First-principles data

Task: estimate the PET-OMAD-S (machine-learned potential) result for gallium antimonide.
Answer: cell volume 228.1 Å³ and number of atoms in the cell 8